Calculated properties

| Crystal | Space group | Theory | Remark | ω_max(Γ) [1/cm] |
|---|---|---|---|---|
| In2AlGaAs2Sb2 | Pm | DFT-r2SCAN | without LO-TO splitting | 331 |